Computed values

Calculations on Ca3InO (space group Pm-3m) with MACE-MPA-0 (machine-learned potential) yield a volume of the unit cell (Z = 1) of 118.4 Å³ and a volume per atom of 23.67 Å³.

With r²SCAN+rVV10, we obtain for Bi4O5Te (space group C2/m) a unit-cell volume of 768.0 Å³ and a number of atoms in the cell of 40.

Calculations on BaGeO3 (barium metagermanate) (space group P63/mmc) with r2SCAN yield a cell volume of 140.8 Å³, a number of formula units Z of 2 and a volume per atom of 14.08 Å³.

Calculations on RuV2O7 (space group Imma) with r²SCAN+rVV10 yield a volume of the conventional unit cell (40 atoms) of 580.4 Å³.

With MACE-MPA-0 (machine-learned potential), we obtain for C54 titanium digermanide a volume of the conventional unit cell of 385.1 Å³ and a number of formula units Z of 8.

Calculations on NaLaTa2O7 (space group P4/mmm) with PBEsol yield a unit-cell volume (Z = 1) of 163.2 Å³ and a volume per atom of 14.84 Å³.

With PBEsol+D3(BJ), we obtain for SiF4 (tetrafluorosilane) (space group I-43m) a unit cell volume of 154.8 Å³ and a number of formula units Z of 2.

With r2SCAN, we obtain for PuB12 (plutonium dodecaboride) (space group Fm-3m) a unit-cell volume (52 atoms) of 417.1 Å³.

With HSE06, we obtain for Cd2Zn3Se3Te2 (space group Cm) a volume of the conventional unit cell of 552.3 Å³, a number of formula units Z of 2 and a volume per atom of 27.62 Å³.

With PET-OMat-S (machine-learned potential), we obtain for Ni3CoPt2 (space group Pm) a cell volume (Z = 2) of 151.1 Å³ and a volume per atom of 12.59 Å³.

Calculations on MnCo2Pb (space group Fm-3m) with PBEsol yield a cell volume (Z = 4) of 216.7 Å³.

With GFN1-xTB (tight binding), we obtain for In4P2AsSb (space group Pmm2) a cell volume of 229.6 Å³ and a number of atoms in the cell of 8.

With PBEsol, we obtain for K2CaSn2S4 (space group C2/m) a unit cell volume (Z = 2) of 539.6 Å³.

With MACE-MPA-0 (machine-learned potential), we obtain for YLuO3 (space group C2/m) a unit-cell volume of 265.9 Å³ and a number of formula units Z of 4.

With r2SCAN, we obtain for ZnCd4Se2Te3 (space group Cm) a unit cell volume of 622.5 Å³ and a number of formula units Z of 2.

Calculations on Mn2NF (space group R-3m) with MACE-MPA-0 (machine-learned potential) (remark: not the ground state) yield a cell volume (hexagonal axes) of 177.9 Å³ and a number of formula units Z of 3.

With LDA, we obtain for In3PAs2 (space group P3m1) a unit cell volume (Z = 1) of 160.4 Å³ and a volume per atom of 26.74 Å³.

Calculations on L12 Al3Y (space group Pm-3m) with HSE12 yield a unit cell volume (Z = 1) of 76.16 Å³.

With PBE, we obtain for cubic trisilicon tetranitride a unit cell volume of 473.4 Å³, a number of formula units Z of 8 and a volume per atom of 8.453 Å³.

With r2SCAN, we obtain for Ba5P2OSe (space group P4/mmm) a conventional cell volume (Z = 1) of 304.3 Å³.

With r2SCAN, we obtain for SrPd2In (space group Pmma) a unit cell volume (Z = 2) of 181.8 Å³.

With r2SCAN, we obtain for Cs2AuPbF6 (space group Fm-3m) a unit cell volume (40 atoms) of 802.6 Å³.

Calculations on Ga2SbP (space group I-42d) with r²SCAN+rVV10 yield a cell volume V of 381.6 Å³, a number of formula units Z of 4 and a volume per atom of 23.85 Å³.

Calculations on BaCr2F12 (space group R-3) with r²SCAN+U yield a unit cell volume (hexagonal axes, 45 atoms) of 650.7 Å³.

With r²SCAN+rVV10, we obtain for Ba3Cd2Sb2Te2 (space group R-3m) a volume of the unit cell (hexagonal axes) of 996.0 Å³ and a number of atoms in the cell of 27.

With AM05, we obtain for HfSn5N8 (space group R-3m) a unit cell volume (hexagonal axes, 42 atoms) of 555.9 Å³ and a volume per atom of 13.24 Å³.

With LDA, we obtain for rutile stannic oxide (space group P42/mnm) a conventional cell volume (6 atoms) of 70.34 Å³.

With r²SCAN+rVV10, we obtain for HfSnMoTe6 (space group P1) a unit cell volume of 2177 Å³, a number of formula units Z of 8 and a volume per atom of 30.23 Å³.

Calculations on K2UO4 (potassium monouranate) (space group I4/mmm) with MACE-MPA-0 (machine-learned potential) yield a volume of the conventional unit cell (14 atoms) of 257.2 Å³.

Calculations on SrCd3O4 (space group Pm-3m) with r²SCAN+rVV10 yield a volume of the unit cell (8 atoms) of 110.9 Å³.

With r²SCAN+rVV10, we obtain for Na5Tm4Si4O16F (space group I-4) a volume of the conventional unit cell (60 atoms) of 690.0 Å³ and a volume per atom of 11.50 Å³.

With HSE06, we obtain for InCoGaF6 (space group C2) a cell volume of 297.8 Å³ and a number of formula units Z of 2.